DFT results

1. B2AsSb (R3m): PET-OMAD-S (machine-learned potential) atomic volume 15.7 Å^3/atom
2. CoTeI (Pmmn, no. 59): DFT-LDA compression modulus 36 GPa